According to DFT-r2SCAN, Zr₂NiGe in P2₁/m has an E_hull of 44 meV per atom, an atomisation energy per atom of 5.68 eV atom⁻¹, a N(EF) of 0.79 per eV per atom, a band-structure Sommerfeld coefficient γ_band of 7.40 mJ/(mol K²) and a density of 7.27 g/cm3.
According to DFT-r2SCAN, Sc₃NS₂ in Immm has an E_hull of 105 meV per atom, an atomisation energy per atom of 5.83 eV atom⁻¹, a N(EF) of 0.40 per eV per atom, a band-structure Sommerfeld coefficient γ_band of 5.70 mJ/(mol K²) and a density of 3.79 g/cm3.